First-principles data

Compound	Symmetry	System	Functional	Result
perovskite VScO3	-	-	r2SCAN+U	formation enthalpy -3.20 eV per atom
Sc2Zn2MgO6	R3m, rhombohedral	-	r2SCAN+D3(BJ)	mean electronic dielectric constant ε∞ 3.844; n_avg (long-wavelength limit, mean over directions) 1.961; birefringence (ne − no) -0.044
CdCuRu2ZrSc3	C2/m, monoclinic	-	r2SCAN+rVV10	theoretical electronic band gap 0.00 eV
SnTi2N	P63/mmc, hexagonal	(11-20) facet, t_film = 6.3 Å	HSE03	electronic DOS in a window of about ±0.2 eV centered on the Fermi energy 0.349 states/eV per atom
Al10TiW	P312, trigonal	-	WC	V/N 15.6 Å³/atom
C4H3NO3	P21/c, monoclinic	-	r2SCAN+rVV10	elastic constant C44 8.3 GPa; elastic constant C55 4.9 GPa; elastic constant C66 16.3 GPa; elastic constant C15 1.1 GPa; elastic constant C25 1.7 GPa; elastic constant C35 -0.6 GPa
CuRu2W	P4/mmm, tetragonal	lattice fixed to that of WPt2Cu	PBEsol	out-of-plane (c-axis) ρλ product 8.064 10⁻¹⁶ Ω m²
α-FeP4	P21/c	-	r2SCAN+D3	formation enthalpy -0.39 eV per atom